First-principles data

1. TaTiN in P3m1, No. 156: r²SCAN, from the optical spectrum free-carrier plasma energy 3.37 eV